Compound	Space group	Theory	Result
orthorhombic Cr₅Ge	Immm	r2SCAN	unit cell volume 314.4 Å³; number of atoms in the cell 24
monoclinic Sn₂Ge₃Te₅	C2/m	PBEsol	unit cell volume (20 atoms) 556.4 Å³
rhombohedral LiMg₂Co₃O₈	R3m	SevenNet-0 (machine-learned potential)	cell volume (hexagonal axes) 418.8 Å³; number of formula units Z 3
Rh2TeSCl2	Cm	r2SCAN+rVV10	cell volume 257.5 Å³; number of formula units Z 2
orthorhombic Ca₆MgCu₂	Immm	r2SCAN	conventional cell volume (Z = 4) 1122 Å³; volume per atom 31.18 Å³
tetragonal Hg₄TeSeS₂	I-42m	r2SCAN+rVV10	unit-cell volume 457.4 Å³; number of formula units Z 2
monoclinic CdHg₅S₆	Pm	Stillinger-Weber (force field)	unit cell volume 301.0 Å³; number of formula units Z 1
orthorhombic Na₂ReN₃	Cmc2₁	r2SCAN	volume of the conventional unit cell (Z = 4) 382.6 Å³
monoclinic Ca₃Ir₂Ga₄	C2/m	r2SCAN	conventional cell volume (18 atoms) 375.1 Å³; volume per atom 20.84 Å³
monoclinic Ir₂AsP₃	P2₁	r2SCAN+rVV10	volume of the unit cell 189.1 Å³; number of formula units Z 2
orthorhombic Fe₂O(BO₃)	Pnma	r2SCAN	volume of the conventional unit cell 270.2 Å³; number of formula units Z 4; volume per atom 9.650 Å³
GeSb4Se4	P-3m1	r2SCAN+D4	cell volume V 251.3 Å³; number of formula units Z 1; volume per atom 27.92 Å³
orthorhombic TaW₃	Cmcm	BEEF-vdW	volume of the unit cell (Z = 4) 266.0 Å³
Tl2Co2Te2Cl	Cmmm	r2SCAN+rVV10	conventional cell volume 700.3 Å³; number of atoms in the cell 28
trigonal Lu₂ZrN₃	P-3m1	r2SCAN	conventional cell volume (6 atoms) 76.55 Å³
monoclinic InGa₃N₄	Pm	PET-OMat-S (machine-learned potential)	cell volume 102.2 Å³; number of formula units Z 1
rhombohedral OsSBr₉	R3	r2SCAN+rVV10	unit cell volume (hexagonal axes, 33 atoms) 1115 Å³
orthorhombic CsTmCdTe₃	Cmcm	SCAN	unit-cell volume 892.8 Å³; number of formula units Z 4
tetragonal Li₂InAlSe₄	I-4	WC	conventional cell volume 394.8 Å³; number of atoms in the cell 16
Nb11Ta	Cmmm	GFN1-xTB (tight binding)	cell volume V 451.5 Å³; number of formula units Z 2
orthorhombic Sr₆NiIn₂	Immm	r2SCAN	unit cell volume 1377 Å³; number of atoms in the cell 36; volume per atom 38.24 Å³
trigonal Li₂HfAs₂	P-3m1	r2SCAN	unit cell volume (5 atoms) 91.75 Å³; volume per atom 18.35 Å³
tetragonal LuCoI₄F	P-42c	r2SCAN+U	unit cell volume 550.6 Å³; number of atoms in the cell 14
Ta5TiFe2	P-4m2	r2SCAN	unit-cell volume (Z = 1) 126.6 Å³